{"formula": "orthorhombic Cd2 Hg1 S1 Se2", "sg": "Cmc2_1, orthorhombic", "xc": "sX-LDA", "theoretical energy band gap [eV]": 0.9}